First-principles data

[DFT (PBEsol)] Al3In3As3N2Sb in Cm: volume = 21.1 Å³ per atom